Q: What does G0W0 with the Wannier-Mott model (from r²SCAN) give for zinc-blende BP (space group F-43m) (remark: with the binding by the Wannier-Mott model)?
A: The lowest G₀W₀-BSE excitation energy at Q = 0 is 4.49 eV.